{"formula": "C2/m In2Si2O7(110) on P63/mmc BN(0001)", "xc": "r2SCAN+rVV10 with HSE06 band edges", "valence band offset (In2Si2O7 relative to BN) [eV]": -1.97, "conduction band offset (In2Si2O7 relative to BN) [eV]": -2.71}